Computed values

compound & space group & theory & remark & net magnetic moment [μB per atom] \\
\hline
B$_{2}$Ba$_{2}$CoO$_{6}$ & C2/m & r2SCAN+U & - & 0.00 \\
Cu$_{6}$GdIO$_{8}$ & Fm$\bar{3}$m & r2SCAN+U & the magnetic order is undecided & 0.19 \\